First-principles data

compound  space group  functional  result
LaYSiPoO4  Pbcm  r2SCAN  volume of the unit cell (32 atoms) 513.3 Å³
BrCl₃MgTl₂  No. 71  r2SCAN+rVV10  volume of the unit cell (Z = 2) 401.9 Å³; volume per atom 28.71 Å³
Er₆IrRb₇S₁₄  No. 148  r2SCAN  volume of the unit cell (hexagonal axes) 2172 Å³; number of atoms in the cell 84; volume per atom 25.86 Å³
BaP₂Pd₅  No. 71  r2SCAN  volume of the unit cell (16 atoms) 286.6 Å³